Computed values

compound; symmetry; theory; result
MgFeO3; R3; r²SCAN+U; "crystal density 4.28 g/cm3; decomposition energy ΔEd (compound minus competing phases) 94 meV atom⁻¹"
NaLuSi2O4(OH)4; P2_1; r²SCAN+rVV10; "crystal density 4.39 g/cm3; cohesive energy Ec 5.34 eV per atom"